{"formula": "Hf₄FeZn", "sg": "P4/mcc, tetragonal", "xc": "DFT (r2SCAN)", "computed band gap including spin-orbit coupling [eV]": 0.00}
{"formula": "HfPtSb", "sg": "Pnma, orthorhombic", "xc": "hybrid DFT (HSE06)", "computed band gap including spin-orbit coupling [eV]": 0.00}